| formula | space group | case | theory | remark | result |
|---|---|---|---|---|---|
| Rb₃K₃NiBr₈ | R3̄m, No. 166 | - | r²SCAN+U+rVV10 | - | conduction-band effective mass 8.30 mₑ |
| NdHO | P4/nmm, No. 129 | for T = 300 K | r²SCAN | - | frequency ω at which the normalized cumulative κL of 100 nm grains reaches 50% 78 cm^-1; frequency ω at which the normalized cumulative κL of 100 nm grains reaches 90% 153 cm^-1 |
| ZrCuGe₂ | P4/nmm, No. 129 | - | r²SCAN | - | temperature coefficient of resistivity at 300 K 0.37 % per K; 77 K resistivity 3.2 micro-ohm cm; 8 nm wire resistivity at 300 K along the best of three axes 36 micro-ohm cm; 300 K current-weighted mean free path of conduction electrons 6.7 nm; Drude scattering time τ at 300 K 9.6 fs; electronic part of the thermal conductivity at 300 K derived from the electrical resistivity via the W–F law 31 W/m-K |
| La4Zn2InAl | R-3m | - | r²SCAN | - | ε2^inter(3 eV) 9.7; ε2^inter(5 eV) 5.7 |
| Fr₂TaBr₆ | Fm3̄m, No. 225 | - | r²SCAN+rVV10 | - | heat of formation -1.5 eV atom⁻¹ |
| KNaMnI₄ | P2₁/m, No. 11 | - | r²SCAN+U+rVV10 | - | minimum manganese–iodine bond distance d_min 2.68 Å; minimum sodium–iodine bond distance d_min 3.17 Å; minimum potassium–iodine bond distance d_min 3.42 Å |
| HfGeTe4 | Cmc21 | at 300 K | r²SCAN+rVV10 | - | κ_lat (a axis) 6.4 W/m-K; κL,b 0.96 W/m-K; κph ∥ c 2.5 W/m-K |
| scheelite-type YVO₄ | - | self-trapped hole (STH) | r²SCAN | - | EST 0.31 eV; height of the level above the top of the valence band 1.10 eV; distortion energy E_dist 0.79 eV; activation energy for hopping 0.05 eV |
| VSe | P6₃/mmc, No. 194 | - | GGA-PBEsol | not the ground state | net magnetization 1.0 μB/atom |
| Hg₃ZrSe₂F₆ | P3̄m1, No. 164 | - | r²SCAN shifted to the HSE06 gap | - | no(589 nm) 2.13; refractive index for 589 nm light polarised parallel to the c-axis 2.02 |
| Mg₂Ti₂Zr | I4/mmm, No. 139 | - | GGA-PBEsol | - | lowest Γ-point phonon frequency excluding acoustic modes (imaginary reported as negative) 114.1 cm^-1 |
| Ba₃Ir₂Si₄ | C2/m, No. 12 | - | r²SCAN | - | heat of formation -0.7 eV atom⁻¹ |
| ordered Mg₀.₁₂₅Zn₀.₈₇₅Se | F4̄3m, No. 216 | neutral vacancy on the Zn sublattice (V_Zn), 4b site (0.5, 0.5, 0.5), under Zn-rich conditions | r²SCAN | - | formation enthalpy 3.9 eV |
| BaCoO2 | P3121 | (01-11) surface, ending in half a plane of O over half a plane of Ba, half a plane of O and Co, from the bulk band edges | r²SCAN+U | - | surface electron affinity χ 1.6 eV |
| Ca2NiZn3Ge4 | P-4m2 | - | r²SCAN | - | reflectance (λ = 450 nm) 53 %; reflectance (λ = 550 nm) 48 %; reflectance (λ = 633 nm) 52 %; reflectance (λ = 650 nm) 54 % |
| MgGa₂TiO₆ | R3, No. 146 | - | r²SCAN | - | volume 10 Å³/atom |
| Sr₂HoPaBi₄ | P2/m, No. 10 | - | HSE | 4f levels left out | calculated minimum direct energy gap 0.42 eV |
| BaSrMgSi₂O₇ | P2₁, No. 4 | Li replacing Sr (Li_Sr), at the chemical potential limit most favorable to the defect | r²SCAN with HSE06 band edges | further charges may be stable | formation energy at the VBM for charge state 0 2.12 eV; formation energy at the VBM for charge state -1 3.91 eV |
| C₁₄H₁₀Cl₄Fe₂N₈ | P2₁/c, No. 14 | - | r²SCAN+rVV10 | - | TN 7.6 K; magnetic transition temperature (MFA) 21 K; paramagnetic Curie–Weiss temperature 17 K; spin wave (SW) bandwidth WSW 5.1 meV; spin-wave velocity vsw (maximum) 0.41 km s⁻¹; smallest spin wave velocity 0.18 km s⁻¹ |
| melt-quenched amorphous Hf₀.₅₂Sc₀.₄₈O₀.₇₀₄N₀.₇₀₄ | - | - | r²SCAN+rVV10 | a learned potential made the glass | average Hf Born effective charge Z* 4.69 e; average N Born effective charge Z* -3.28 e; average O Born effective charge Z* -2.70 e; average Sc Born effective charge Z* 3.73 e |
| TaRh₃Co₃Al | Amm2, No. 38 | - | DFT-LDA | - | DOS within ~0.2 eV of EF 0.987 states/eV per atom |
| SrLaCu2AmO6 | I4mm | - | r²SCAN | - | E_hull 56 meV atom⁻¹; E_coh 5.39 eV atom⁻¹; density ρ 7.95 g/cc; formation enthalpy with spin-orbit coupling -2.423 eV atom⁻¹ |
| InGaSnF₆ | P3m1, No. 156 | holes | r²SCAN + SOC | - | Seebeck coefficient at 300 K and a carrier concentration of 1e+18 cm⁻³ 742 uV/K; Seebeck coefficient at 300 K and a carrier concentration of 1e+19 cm⁻³ 544 uV/K; Seebeck coefficient at 300 K and a carrier concentration of 1e+20 cm⁻³ 346 uV/K; Seebeck coefficient at 300 K and a carrier concentration of 1e+21 cm⁻³ 157 uV/K |
| Sr2MgAsP | Cmc21 | - | r²SCAN+rVV10 shifted to the HSE06 gap | - | na(589 nm) 3.10; index of refraction along b at a wavelength of 589 nm 3.13; refractive index for 589 nm light polarised parallel to the c-axis 3.26 |
| Sr2Au5Ge | I4mm | - | r²SCAN | - | resistivity–mean free path product along the worst axis 50.9 ×10⁻¹⁶ Ω m² |
| Zr₆Os₇Al₁₆ | Fm3̄m, No. 225 | - | r²SCAN | - | heat of formation -0.6 eV atom⁻¹ |
| Na₃AlAs₂ | Ibam, No. 72 | - | r²SCAN | - | centroid of the Na-projected phonon DOS 144 cm^-1; centroid of the Al-projected phonon DOS 275 cm^-1; centroid of the As-projected phonon DOS 137 cm^-1 |
| Y₅Mg₄ | P6₃/mcm, No. 193 | - | r²SCAN | - | calculated E_gap 0.0 eV |
| Ba₄ZrO₆ | R3̄c, No. 167 | temperature: 900, bands: hse06, doping: 19 | r²SCAN's bands fitted to HSE06's (with spin-orbit coupling) | - | Eg used (HSE06+SOC, < 0 for band overlap) 4.58 eV |
| K₅AlGe₈ | R3̄m, No. 166 | - | r²SCAN | - | mh (∥ ab) 0.66 mₑ; hole effective mass along [001] 2.0 mₑ |
| Cu₂TaO₄ | P1̄, No. 2 | - | r²SCAN | - | calculated minimum direct energy gap 0.65 eV |
| Bi₂Te | I4₁/amd, No. 141 | - | HSE | - | calculated E_gap 0.0 eV |